With DFT-r2SCAN, we obtain for Y2PtCu3Ga4 (space group P-4m2) a conventional cell volume (10 atoms) of 171.3 Å³.